Calculated properties

Al3V8B11O33 [R32], temperature: 300
functional: DFT (r2SCAN)
share of the heat-carrying phonons' scattering that is by four-phonon collisions at 300 K by the Boltzmann equation in r2SCAN: 4.0 %
free path beyond which half of the heat is carried at 300 K by the Boltzmann equation in r2SCAN: 39.6 nm